Calculated properties

| compound | symmetry | functional | lowest zone-center optical phonon frequency (negative if imaginary) [cm^-1] | linear CTE α$_{avg}$ (300 K) [10⁻⁶/K] | in-plane (⊥ c) coefficient of linear thermal expansion at room temperature [10⁻⁶/K] | linear expansion coefficient α$_{∥c}$ at room temperature [10⁻⁶/K] | mode-averaged Grüneisen parameter at room temperature | Cp (300 K) [J/(mol K)] |
|---|---|---|---|---|---|---|---|---|
| ZnKSb | No. 194 | DFT (PBEsol) | 35.13 | 22.61 | 8.644 | 50.53 | 1.198 | 74.43 |